Computed values

ZrAl3 (P63/mmc) | r²SCAN | magnetic moment: 0.00 μB per formula unit
Cu$_{2}$GeTe$_{3}$ (Cc, #9) | HSE06 | magnetic moment: 0.00 μB per formula unit
AuBSe$_{2}$ (Pna2$_{1}$, #33) | HSE06 | magnetic moment: 0.00 μB per formula unit
Mg2Cd3Se5 (I-4m2) | HSE06 | magnetic moment: 0.00 μB per formula unit